Calculated properties

Zr8Pt2AgAu (I4/mmm) by PBEsol -> longitudinal speed of sound in a polycrystal 4.571 km/s, transverse speed of sound in a polycrystal 2.299 km/s, elastic Debye temperature 282.8 K
ScZrGa4 (F-43m) by MACE-MPA-0 (machine-learned potential) -> longitudinal speed of sound in a polycrystal 5.796 km/s, transverse speed of sound in a polycrystal 3.221 km/s, elastic Debye temperature 412.4 K
Be6Mn8Si6O24SeS (P23) by HISS (remark: not the ground state) -> longitudinal speed of sound in a polycrystal 7.634 km/s, transverse speed of sound in a polycrystal 3.882 km/s, elastic Debye temperature 559.1 K
LuScZnIn (I4/mmm) by HSE06 -> longitudinal speed of sound in a polycrystal 4.016 km/s, transverse speed of sound in a polycrystal 2.284 km/s, elastic Debye temperature 270.2 K
Y3LuB4 (Cm) by PBEsol -> longitudinal speed of sound in a polycrystal 4.935 km/s, transverse speed of sound in a polycrystal 2.992 km/s, elastic Debye temperature 380.3 K
Ta2TiMo9 (Immm) by PBEsol -> longitudinal speed of sound in a polycrystal 5.985 km/s, transverse speed of sound in a polycrystal 3.145 km/s, elastic Debye temperature 418.8 K
TiTaNb2 (F-43m) by PET-OMat-S (machine-learned potential) -> longitudinal speed of sound in a polycrystal 4.242 km/s, transverse speed of sound in a polycrystal 1.394 km/s, elastic Debye temperature 180.3 K
Ca6Cd2N (Fm-3m) by PET-OMat-S (machine-learned potential) -> longitudinal speed of sound in a polycrystal 3.879 km/s, transverse speed of sound in a polycrystal 2.063 km/s, elastic Debye temperature 223.3 K
Fe5Ir (C2/m) by PBEsol -> longitudinal speed of sound in a polycrystal 5.569 km/s, transverse speed of sound in a polycrystal 3.019 km/s, elastic Debye temperature 441.6 K
TiAgAl2 (Fm-3m) by PET-OMat-S (machine-learned potential) -> longitudinal speed of sound in a polycrystal 5.093 km/s, transverse speed of sound in a polycrystal 2.369 km/s, elastic Debye temperature 312.8 K
CuGaSeS (Cc) by PBEsol -> longitudinal speed of sound in a polycrystal 4.932 km/s, transverse speed of sound in a polycrystal 2.590 km/s, elastic Debye temperature 318.8 K